Calculated properties

We ran LDA on As2S2Te (space group I4/mmm) (remark: doubtful: it includes the strain energy of another functional's geometry) and found that its formation enthalpy is 0.11 eV per atom.

When PbN2I2 (space group C2/m) is calculated with r2SCAN+rVV10, the electron effective mass along the b axis is 0.29 m_0, the effective mass of electrons along the crystallographic a axis is 0.30 m_0 and the m_e*[001] is 35 m_0.

When cubic Nb(100)/orthorhombic ZnGeN₂(010) is calculated with r2SCAN+rVV10, the shortest interfacial contact distance is 2.00 Å and the interface dipole Δ is -1.00 eV.

We ran HSE06 on the (010) surface of MnVSbO6 (space group Pbcn) (ending in 2 O over Mn, from the bulk band edges) and found that its surface ionization energy is 6.19 eV.

When CuGa₈ (space group No. 139) is calculated with r2SCAN, the absorptive part of the interband relative permittivity at 0.5 eV is 324, the absorptive part of the interband relative permittivity at 0.75 eV is 158, the absorptive part of the interband relative permittivity at 1 eV is 100, the absorptive part of the interband relative permittivity at 1.25 eV is 69, the absorptive part of the interband relative permittivity at 1.5 eV is 46 and the absorptive part of the interband relative permittivity at 2 eV is 18.

We ran r2SCAN on BaSbAsO₆ (space group No. 149) (absolute temperature 600 K) and found that its 50% thermal conductivity accumulation frequency is 72 cm-1 and its 90% thermal conductivity accumulation frequency is 272 cm-1.

We ran r2SCAN on Pd₇Ge₂Te (space group No. 139) and found that its worst-axis resistivity scaling figure of merit ρ_0 × λ is 22.0 ×10⁻¹⁶ Ω m².

We ran r2SCAN on AlSn₃Cu₂ (space group No. 42) and found that its cell length a is 5.361 Å, its b is 9.251 Å, its lattice constant c is 9.235 Å, its mass density is 7.399 g/cm^3, its mean distance to the closest neighbouring atom is 2.743 Å and its shortest Sn–X distance (X in the first shell) is 2.756 Å.

When Rb2NaCu2F7 (space group I4/mmm) is calculated with r2SCAN, the magnetic moment per atom is 0.00 μ_B/atom.

When Ir₃Ga₂B (space group No. 25) is calculated with r2SCAN, the number of 2p electrons per boron atom in filled states is 2.4 and the occupied B 2p band center relative to the Fermi level is -5.05 eV.

We ran r2SCAN on Sr₂Ag₃Sn (space group No. 8) and found that its calculated band gap is 0.00 eV.

We ran r2SCAN on Ti₄C₃N (space group No. 166) and found that its centroid of the Ti-projected phonon DOS is 296 cm-1, its centroid of the C-projected phonon DOS is 608 cm-1 and its centroid of the N-projected phonon DOS is 498 cm-1.

When a self-trapped hole in BaHf2O5 (space group C2/m) is calculated with r2SCAN, the polaron stabilization energy is 0.78 eV, the level position above the VBM is 2.07 eV and the lattice distortion energy is 1.29 eV.

When ordered Ti₀.₅Zr₀.₅SnAs (space group No. 99) is calculated with PET-MAD-S 1.6 (machine-learned potential), the atomic volume is 20.8 A^3/atom.

We ran r2SCAN on CaNi₃PtB (space group No. 191) and found that its number of 3d electrons per nickel atom in filled states is 8.9, its occupied Ni 3d band center relative to the Fermi level is -1.92 eV, its number of 5d electrons per platinum atom in filled states is 9.2, its occupied Pt 5d band center relative to the Fermi level is -2.92 eV, its number of 2p electrons per boron atom in filled states is 2.8 and its occupied B 2p band center relative to the Fermi level is -4.27 eV.

We ran WC on La3Cu (space group Imm2) (remark: doubtful: it includes the strain energy of another functional's geometry) and found that its formation enthalpy is 0.04 eV per atom.

We ran HSE06 with spin–orbit coupling on the Zn₀.₁₂₅Cd₀.₈₇₅Te/Hg₀.₃₁₂₅Mg₀.₆₈₇₅S₀.₁₂₅Te₀.₈₇₅ heterojunction on a (001) Zn₀.₂₅Cd₀.₇₅Te substrate and found that its conduction band offset of Hg₀.₃₁₂₅Mg₀.₆₈₇₅S₀.₁₂₅Te₀.₈₇₅ with respect to Zn₀.₁₂₅Cd₀.₈₇₅Te is -0.0586 eV, its valence band offset of Zn₀.₁₂₅Cd₀.₈₇₅Te with respect to Hg₀.₃₁₂₅Mg₀.₆₈₇₅S₀.₁₂₅Te₀.₈₇₅ is 0.292 eV, its calculated bandgap of Zn₀.₁₂₅Cd₀.₈₇₅Te is 1.30 eV and its calculated bandgap of Hg₀.₃₁₂₅Mg₀.₆₈₇₅S₀.₁₂₅Te₀.₈₇₅ is 1.54 eV.

We ran HSE06+BSE on Na₂LiTaO₄ (space group No. 8) and found that its ground-state direct-exciton binding energy is 1.427 eV and its refractive index n at 589 nm with electron-hole interaction is 1.961.

We ran r2SCAN+rVV10 with HSE06 band edges on tetragonal InGaAs₂(112) [zincblende (110)] on monoclinic Pb₂O₃(101̄) and found that its valence band offset of InGaAs₂ with respect to Pb₂O₃ is 1.53 eV and its conduction band offset of InGaAs₂ with respect to Pb₂O₃ is 0.0987 eV.

When BaNiInO4 (space group P-1) is calculated with r2SCAN+U, the calculated smallest valence-to-conduction band separation at the same k-point is 0.89 eV.

When the scandium self-interstitial in ScSbTe₃ (space group No. 62) (defect formation energy minimized over growth conditions) is calculated with r2SCAN+rVV10 with HSE06 band edges, the formation energy at the VBM for charge state +3 is 0.59 eV and the formation energy at the VBM for charge state +2 is 1.18 eV.

We ran r2SCAN+rVV10 with HSE06 band edges on orthorhombic MgGeN₂(010) on TiO₂(112) (I4₁/amd) and found that its valence band offset of MgGeN₂ with respect to TiO₂ is 0.553 eV and its conduction band offset of MgGeN₂ with respect to TiO₂ is 1.13 eV.

When Hf₂TaZr₃N₆ (space group No. 155) is calculated with AM05, the calculated band gap is 0.00 eV.

We ran r2SCAN on ZrCo₃B₂ (space group No. 191) and found that its NN Co–B separation is 2.05 Å and its NN Zr–B separation is 2.79 Å.